According to r²SCAN+U, TlPbPuBr6 [P-31c] has a convex hull distance ΔE$_{hull}$ of 20 meV atom⁻¹ and a density ρ of 5.29 g/cm^3.